Simulation summary

| Compound | Symmetry | System | Functional | Result |
|---|---|---|---|---|
| cubic SnNa₆Br₈ (311) | Fm3̄m | - | r2SCAN | surface energy 0.26 J/m2 |
| YAgSn2Se4 | P2/m | (001) surface, ending in half a plane of Sn over 2 Se, from the bulk band edges | r2SCAN+rVV10 | surface electron affinity 3.23 eV |
| trigonal Mn₂CuF₉ | P3̄m1 | - | r2SCAN+U | site moments (Cu) -0.93 μB; site moments (Mn) 3.08 μB |
| hexagonal SnCuY₃S₇ (112̄0) | P6₃ | outermost layer Y, subsurface Y and 2 S, from the bulk band edges | r2SCAN | surface electron affinity 2.51 eV |
| orthorhombic Au₆Pd₅Sc | Immm | - | r2SCAN | mean Bader basin volume (Sc) 9.8 Å³; mean Bader basin volume (Pd) 15.8 Å³; mean Bader basin volume (Au) 18.1 Å³ |
| orthorhombic Cu₂Sr₃Si₃ | Cmcm | - | r2SCAN | permittivity at 633 nm (ε1) 2.8; permittivity at 633 nm (ε2) 14 |
| HfTi2 | P-62m | - | r2SCAN | field gradient Vzz (Hf) 12.3 ×10²¹ V/m²; field gradient's asymmetry (Hf) 0.00; quadrupole coupling size (Hf) 1000 MHz; highest NQR line (Hf) 214 MHz |
| tetragonal Ir₂CeP₂ | P4/nmm | - | r2SCAN | energy of formation -1.15 eV/atom |